Simulation summary

[r²SCAN+rVV10] intermetallic CsLiPt [P6₃/mmc]: conventional cell volume (6 atoms) = 166.7 Å³, volume per atom = 27.79 Å³
[LAK] CsKNaP [P-6m2]: conventional cell volume = 278.4 Å³, number of formula units Z = 2, volume per atom = 34.80 Å³
[HSE06+D3] niobium oxide (Nb₂O₅) [Pmmn]: conventional cell volume = 192.4 Å³, number of formula units Z = 2, volume per atom = 13.74 Å³
[PET-OMat-S (machine-learned potential)] tantalum zirconium carbide (TaZr₂C₃) [I4/mmm]: conventional cell volume = 148.4 Å³, number of atoms in the cell = 12
[r²SCAN+U+rVV10] tantalum molybdenum oxide (Ta₂MoO₆) [P3̄1m]: conventional cell volume (9 atoms) = 106.2 Å³, volume per atom = 11.80 Å³
[PBEsol] intermetallic Co₂RhAg₂Al₅ [Amm2] (remark: doubtful: a reported test of magnetic order or of stability may not show what is said of it): conventional cell volume (20 atoms) = 279.9 Å³
[MEAM (force field)] Ti [P6/mmm]: conventional cell volume = 53.24 Å³, number of atoms in the cell = 3, volume per atom = 17.75 Å³
[PBEsol] strontium zirconium fluoride (SrZrF₆) [P312]: conventional cell volume = 147.7 Å³, number of atoms in the cell = 8, volume per atom = 18.46 Å³
[PBEsol] HfWO5 [Pmn21]: conventional cell volume (Z = 2) = 198.2 Å³
[mBEEF] strontium lead antimonide (SrPb₂Sb₂) [R3̄m]: conventional cell volume (hexagonal axes) = 530.5 Å³, number of atoms in the cell = 15
[r²SCAN] Pt4Si [R-3m]: conventional cell volume (hexagonal axes) = 478.2 Å³, number of atoms in the cell = 30
[vdW-DF-cx] RhTeCl [Pmmn]: conventional cell volume (6 atoms) = 139.1 Å³
[r²SCAN] ruthenium iridium boride (RuIr₂B₂) [R3m]: conventional cell volume (hexagonal axes, 15 atoms) = 167.6 Å³, volume per atom = 11.17 Å³
[PBEsol] Al₂Sc₄InGaN₈ [Cmmm]: conventional cell volume = 337.4 Å³, number of formula units Z = 2, volume per atom = 10.54 Å³
[PBEsol] SrGeH₆ [R3̄m]: conventional cell volume (hexagonal axes, 24 atoms) = 237.6 Å³
[MS-PBEl] W₂Ta₂Si₇Ge [I4mm]: conventional cell volume = 338.8 Å³, number of formula units Z = 2
[MACE-MPA-0 (machine-learned potential)] ordered Hg₀.₅Zn₀.₅S [R3m]: conventional cell volume (hexagonal axes, 12 atoms) = 282.1 Å³
[AM05] intermetallic Ir₂CoAl₃ [P3̄m1]: conventional cell volume = 76.26 Å³, number of atoms in the cell = 6
[r²SCAN+rVV10] LuSi₃O [P3̄m1]: conventional cell volume = 704.8 Å³, number of atoms in the cell = 40
[r²SCAN] terbium zirconium nitride (Tb₆Zr₆N₁₁) [P3̄1m]: conventional cell volume (69 atoms) = 966.7 Å³
[PET-MAD-S 1.6 (machine-learned potential)] Li₂ThGeSeS₃ [Pm]: conventional cell volume (Z = 1) = 172.7 Å³, volume per atom = 21.58 Å³
[HSE06] ordered Hg₀.₂Zn₀.₈S [I4̄m2]: conventional cell volume = 421.1 Å³, number of atoms in the cell = 20
[r²SCAN+rVV10] potassium tin arsenide (KSnAs) [P6₃mc]: conventional cell volume = 187.9 Å³, number of atoms in the cell = 6, volume per atom = 31.32 Å³
[PBE] ordered Si₀.₅Ge₀.₅ [P3m1]: conventional cell volume = 265.0 Å³, number of atoms in the cell = 12, volume per atom = 22.08 Å³